Computed values

Mn₆Cu₂LiTe₉ [Pmmn, orthorhombic]
functional: r²SCAN
unit cell volume: 1025 Å³
number of atoms in the cell: 36
volume per atom: 28.47 Å³

K₃RbCs₄Br₈ [R-3m, rhombohedral]
functional: r2SCAN+rVV10
unit cell volume (hexagonal axes): 1985 Å³
number of formula units Z: 3

Hf4N [Pm-3m]
functional: SCAN
unit cell volume (Z = 1): 88.24 Å³

GaAg₄La₅ [P4/mmm, tetragonal]
functional: r²SCAN
unit cell volume (Z = 1): 275.9 Å³

ZrP₁₂ [Fm-3m, cubic]
functional: HSE06
unit cell volume (Z = 4): 990.0 Å³
volume per atom: 19.04 Å³

Pb₆B₁₀O₂₁ [P-1, triclinic]
functional: r²SCAN
unit cell volume (37 atoms): 460.3 Å³

SiSe [Cmc21]
functional: r2SCAN+rVV10
unit cell volume: 195.2 Å³
number of atoms in the cell: 8

Sn₄CuIrLa₂ [Amm2, orthorhombic]
functional: r²SCAN
unit cell volume: 397.0 Å³
number of atoms in the cell: 16

Ga₄ScLa [P6/mmm, hexagonal]
functional: SevenNet-0 (machine-learned potential)
unit cell volume (6 atoms): 124.0 Å³

NiPd₂Co [Pmmm, orthorhombic]
functional: LDA
unit cell volume (4 atoms): 48.92 Å³

AgMoFr₂Br₆ [Fm-3m, cubic]
functional: optPBE-vdW
unit cell volume: 1357 Å³
number of formula units Z: 4

B2O3 [P42/mnm]
functional: r²SCAN
unit cell volume: 167.6 Å³
number of formula units Z: 4

PdPt [Pmmn, orthorhombic]
functional: r²SCAN
unit cell volume: 60.27 Å³
number of formula units Z: 2
volume per atom: 15.07 Å³

Al₂LiSbO₆ [R3, rhombohedral]
functional: r²SCAN
unit cell volume (hexagonal axes): 285.6 Å³
number of formula units Z: 3

Cd₄PbS₅ [I4/mmm, tetragonal]
functional: PBEsol
unit cell volume (Z = 2): 419.2 Å³

Ag₂CaSr [P4/mmm, tetragonal]
functional: r²SCAN
unit cell volume: 109.3 Å³
number of atoms in the cell: 4
volume per atom: 27.34 Å³

SnSi₄C₃Ge₂ [P3m1, trigonal]
functional: GFN1-xTB (tight binding)
unit cell volume: 149.0 Å³
number of atoms in the cell: 10

Bi₂CsBS₅ [P2₁/m, monoclinic]
functional: r2SCAN+rVV10
unit cell volume (Z = 2): 467.3 Å³

MgAl2SnO6 [P-3m1]
functional: HSE06+D3
unit cell volume (10 atoms): 112.3 Å³

α-Sm2S3 [Pnma]
functional: r²SCAN
unit cell volume (Z = 4): 460.0 Å³

ZnPtSr₂ [P2₁/m, monoclinic]
functional: r²SCAN
unit cell volume: 228.9 Å³
number of formula units Z: 2

Al₂InMgSr [Imm2, orthorhombic]
functional: r²SCAN
unit cell volume: 248.6 Å³
number of formula units Z: 2
volume per atom: 24.86 Å³

vanadium pentasulfide (V₂S₅) [C2/c, monoclinic]
functional: r2SCAN+D3(BJ)
unit cell volume: 504.0 Å³
number of formula units Z: 4

Mg2Pd3Zn [P4/mmm]
functional: PBEsol
unit cell volume: 89.33 Å³
number of formula units Z: 1